{"compound": "P4S5", "space_group": "P21", "system": "wavelength: 1064", "method": "at 1064 nm, r2SCAN carried to HSE06's gap by Miller's rule", "largest phase-matched effective d at 1064 nm [pm/V]": 8.58, "phase-matched d²/n³ at 1064 nm [pm²/V²]": 6.85, "powder's d at 1064 nm [pm/V]": 10.39, "largest d for like polarisations at 1064 nm [pm/V]": 16.39}